Simulation summary

crystal & symmetry & case & theory & remark & result \\
\hline
Al2O3 & Pna21 & Be on Al's site, site 4a at 0.18 0.35 0.2 & r²SCAN with HSE06 band edges & further charges may be stable & number of singly occupied orbitals in the 0 charge state 1; number of singly occupied orbitals in the -1 charge state 0.00 \\
orthorhombic C₁₀H₈CdCl₂N₂ & Pban & - & r²SCAN+rVV10 & - & bulk modulus divided by modulus of rigidity 3.46; longitudinal sound velocity 3.97 km/s; speed of sound (transverse waves) 1.81 km/s; mean acoustic wave velocity 2.04 km/s; Debye characteristic temperature 271 K; minimal lattice thermal conductivity (k_min) 0.84 W m⁻¹ K⁻¹ \\
C14 LuMg2 & P63/mmc & - & r²SCAN & - & Re ε_r at 633 nm wavelength -5.4; imaginary dielectric function ε_2(633 nm) 7.7 \\
monoclinic potassium calcium beryllium fluoride KCaBeF₅ & C2/c & - & r²SCAN & - & volume per atom 15 Å³ per atom \\